Computed values

Task: estimate the HSE06+BSE result for Hf2ZrSiO8 in I-42m.
Answer: binding energy Eb of the lowest-energy direct exciton 0.802 eV and index of refraction at 589 nm (excitons included) 2.143

Task: estimate the r²SCAN result for La3Ag4In4 in Immm.
Answer: mean Bader basin volume V_Bader of La 25.1 Å3, mean Bader basin volume V_Bader of Ag 26.0 Å3 and mean Bader basin volume V_Bader of In 24.8 Å3

Q: What does r²SCAN give for InS in Pnnm?
A: The energy above the convex hull is 0.0 meV atom⁻¹, the cohesive energy of the solid is 3.38 eV per atom and the theoretical density is 4.91 g/cc.
Experiment gives it a density of 5.2 g/cm³ (orthorhombic, 298 K).

Q: What does r²SCAN give for SrRh2SiAs in I4mm?
A: The G is 55.5 GPa, the elastic modulus is 135 GPa, the Poisson ratio (ν) is 0.22, the theoretical density is 7.12 g/cc, the B is 70.7 GPa and the AU is 1.5.

Q: What does r2SCAN+rVV10 give for the (100) surface plane of Sr2Bi in I4/mmm?
A: The electron work function is 2.78 eV.

Task: estimate the r2SCAN with HSE06 band edges result for an As_Al center in Al2AsP in P-4m2.
Answer: zero-phonon line energy E_ZPL for capture of a hole by the defect with charge 0 1.17 eV, lattice reorganization energy λ (h⁺ capture, initial q = 0) 0.15 eV, mean phonon energy ħω for hole capture at q = 0 39 meV, lower bound on the Huang–Rhys factor S for hole capture in charge state 0 3.8, classical barrier for nonradiative hole capture in charge state 0 1.73 eV and vertical emission energy for radiative hole capture by the 0 state 1.02 eV

Task: estimate the r2SCAN + SOC result for conduction electrons in NaGaCl4 in P212121.
Answer: Seebeck coefficient S at T = 900 K and doping concentration 1e+18 cm⁻³ -570 μV K⁻¹, Seebeck coefficient S at T = 900 K and doping concentration 1e+19 cm⁻³ -372 μV K⁻¹ and Seebeck coefficient S at T = 900 K and doping concentration 1e+20 cm⁻³ -186 μV K⁻¹

Task: estimate the r²SCAN result for Th2Cu in I4/mcm.
Answer: unscreened plasma frequency 4.22 eV, root-mean-square Fermi velocity 3.94 ×10⁵ m/s, interconnect figure of merit ρλ 11.9 ×10⁻¹⁶ Ω m², lowest plasma frequency ωp 3.80 eV, maximum plasma energy ħω_p 4.95 eV and ρλ product along the best axis 9.44 ×10⁻¹⁶ Ω m²

Q: What does HSE give for an Al_Si center in Ca5Si2N6 in C2/m (lattice site 4i, frac. coords [0.33, 0, 0.43]) (remark: further charges may be stable)?
A: The acceptor ionization energy (0/1−) is 0.32 eV and the trap depth Ec − Et (0/1−) is 3.40 eV.

Task: estimate the HISS+SOC result for In4Ga3P6Sb in R3m.
Answer: theoretical smallest valence-to-conduction band gap at the same k-point 0.404 eV

Task: estimate the r2SCAN+rVV10 result for CaMoO4(101) (I41/a) grown on Ba3Nb2O8(01-12) (R-3m).
Answer: work of separation W_sep 1.02 J/m2, minimum atom–atom distance between film and substrate 2.20 angstrom and interfacial dipole shift 0.12 eV

Task: estimate the r2SCAN+U+rVV10 result for In2TiBr2Cl4 in C2/m.
Answer: absolute value of eQV_zz/h at the titanium nucleus 15.2 MHz, frequency of the uppermost Ti NQR line 3.25 MHz, EFG tensor eigenvalue Vzz for Br 13.9 ×10²¹ V/m², EFG asymmetry (Br) 0.00, absolute value of eQV_zz/h at the bromine nucleus 104 MHz and frequency of the uppermost Br NQR line 52.1 MHz